DFT results

α-Al2O3, Ga dopant on an Al site adjacent to the O vacancy
functional: HSE
metastable (+2/+1) CTL above the VBM: 3.25 eV
metastable (+2/+1) CTL below the CBM: 4.85 eV
metastable (+1/0) CTL above the VBM: 3.20 eV
metastable (+1/0) CTL below the CBM: 4.90 eV

m-HfO2, N dopant on an O site adjacent to Li in an interstitial position
functional: PBE0
remark: some electrons of N_O–Li_i(-2) may be the host's own
metastable (-1/-2) CTL above the VBM: 6.01 eV

2H-AlN, Ge dopant on an Al site adjacent to an O dopant on a N site
functional: HSE
metastable (+2/+1) CTL above the VBM: 3.14 eV
metastable (+2/+1) CTL below the CBM: 2.46 eV
metastable (+1/0) CTL above the VBM: 2.99 eV
metastable (+1/0) CTL below the CBM: 2.61 eV
metastable (0/-1) CTL above the VBM: 5.50 eV
metastable (0/-1) CTL below the CBM: 0.10 eV

anatase TiO2, N dopant on an O site adjacent to H in an interstitial position
functional: r²SCAN
metastable (+5/+4) CTL above the VBM: 1.51 eV
metastable (+4/+3) CTL above the VBM: 1.11 eV
metastable (+3/+2) CTL above the VBM: 1.03 eV
metastable (+2/+1) CTL above the VBM: 1.49 eV
metastable (+1/0) CTL above the VBM: 0.67 eV